DFT results

1. FeNi9Ga2 (space group No. 123): DFT-r2SCAN conventional cell volume (Z = 1) 132.1 Å³, volume per atom 11.01 Å³
2. Na2ZnS2 (space group No. 72): DFT-r2SCAN conventional cell volume (Z = 4) 417.0 Å³, volume per atom 20.85 Å³
3. Y5Sn3 (space group No. 193): r2SCAN+D4 conventional cell volume 454.4 Å³, number of formula units Z 2
4. Cd3STe2 (space group Imm2): PET-OMAD-S+D3(BJ) (machine-learned potential) conventional cell volume 356.0 Å³, number of atoms in the cell 12
5. AgHg5O6 (space group No. 2): r2SCAN+rVV10 conventional cell volume (12 atoms) 184.3 Å³, volume per atom 15.36 Å³
6. WNbMo4 (space group No. 164): SCAN+rVV10 conventional cell volume 95.07 Å³, number of atoms in the cell 6
7. CuSe (space group No. 129): PBE+D3(BJ) conventional cell volume 72.04 Å³, number of atoms in the cell 4
8. YMgGa6 (space group P4/mmm): DFT-r2SCAN conventional cell volume (8 atoms) 159.0 Å³
9. chalcopyrite ZnSnAs2 (space group I-42d): rev-vdW-DF2 conventional cell volume (16 atoms) 423.6 Å³
10. CdZr2Au3 (space group No. 123): DFT-HSE06 conventional cell volume (6 atoms) 116.4 Å³
11. ordered Sc0.25Al0.75N (space group No. 221): MACE-MPA-0+D3(BJ) (machine-learned potential) conventional cell volume (8 atoms) 73.59 Å³, volume per atom 9.199 Å³
12. AlB2-type TaB2: DFT-PBEsol conventional cell volume 27.15 Å³, number of atoms in the cell 3
13. ordered Mg0.5Cd0.5S (space group No. 122): r2SCANh conventional cell volume 381.9 Å³, number of atoms in the cell 16
14. Ca5LuGe3 (space group Imm2): DFT-PBEsol conventional cell volume (18 atoms) 516.8 Å³, volume per atom 28.71 Å³
15. TlCuS (space group No. 129): DFT-r2SCAN conventional cell volume 127.9 Å³, number of atoms in the cell 6, volume per atom 21.32 Å³
16. TiVC2 (space group No. 166): DFT-PBEsol conventional cell volume (hexagonal axes, Z = 3) 111.1 Å³
17. PdZn3N (space group No. 221): DFT-PBEsol conventional cell volume (Z = 1) 65.23 Å³
18. CaIn2 (space group No. 194): DFT-r2SCAN conventional cell volume (6 atoms) 162.1 Å³
19. PtNi2Al3 (space group P4/mmm): r2SCAN+rVV10 conventional cell volume (Z = 1) 75.35 Å³
20. Al4AsP3O16 (space group I-4): MACE-MPA-0+D3(BJ) (machine-learned potential) conventional cell volume 748.4 Å³, number of formula units Z 2
21. K2HfWO6 (space group Fm-3m): MS-B86bl conventional cell volume (Z = 4) 527.8 Å³
22. SrHOI (space group No. 62): DFT-PBEsol conventional cell volume 342.1 Å³, number of formula units Z 4, volume per atom 21.38 Å³
23. Y6CrGe (space group Pm): DFT-r2SCAN conventional cell volume 227.7 Å³, number of formula units Z 1
24. Au2CrO6 (space group C2/c): DFT-PBE conventional cell volume 929.5 Å³, number of atoms in the cell 36
25. Cr2As (space group P4/nmm): DFT-PBEsol (remark: doubtful) conventional cell volume (6 atoms) 76.17 Å³
26. CsNaMg2As2 (space group No. 99): DFT-r2SCAN conventional cell volume 175.1 Å³, number of atoms in the cell 6, volume per atom 29.19 Å³
27. Y3AlS6 (space group No. 36): DFT-r2SCAN conventional cell volume 914.4 Å³, number of formula units Z 4
28. C4H4Cl2HgN2O (space group P21/c): rVV10 conventional cell volume 738.6 Å³, number of atoms in the cell 56, volume per atom 13.19 Å³
29. Y4ZnSe2 (space group C2/m): r2SCAN+rVV10 conventional cell volume 362.2 Å³, number of atoms in the cell 14
30. Ge5S2Se3 (space group No. 12): DFT-PBEsol conventional cell volume 410.0 Å³, number of formula units Z 2, volume per atom 20.50 Å³
31. GaAl3Sb3As (space group Pmm2): DFT-PBEsol conventional cell volume 219.2 Å³, number of formula units Z 1
32. RbLiWO4 (space group No. 82): DFT-HSE06 conventional cell volume 269.6 Å³, number of formula units Z 2, volume per atom 19.26 Å³